| formula | symmetry | system | theory | remark | result |
|---|---|---|---|---|---|
| Ag3Ni3PdO8 | C2/m | - | HSE06 | - | maximum magnitude of the atomic-sphere moment μ(Ni) 0.97 Bohr magnetons; maximum magnitude of the atomic-sphere moment μ(O) 0.13 Bohr magnetons |
| YPt2Al3 | P6/mmm | - | MACE-MPA-0 (machine-learned potential) | - | ΔEf -1.03 eV atom⁻¹ |
| (1 1 0) V2MoCr surface | Fm-3m | slab thickness = 10.5 Å | MS0 | - | vacuum work function 4.66 eV |
| Dy6FeTe2 | P-62m | - | Meep, on r²SCAN+rVV10 | - | WGP ER (λ = 248 nm) 26.4 dB; transmission of the wire grid at 248 nm 44 % |
| Hf3Zr3CoBi2 | P-62m | -1% biaxial strain in the (0001) plane | GGA-PBEsol | - | atomic volume 20.8 Å3/atom |
| ZnTe | F-43m | - | r²SCAN and r²SCAN+rVV10 | signs depend on the cell's orientation | 41 component of the linear electro-optic tensor r -3.59 pm/V |
| Ga5Al3Te3Se5 | P3m1 | pressure: 1 GPa | GLLB-SC | - | calculated Eg (direct) 1.160 eV |
| Ge5F12 | P21/c | - | r²SCAN | - | electron band mass 2.20 m₀ |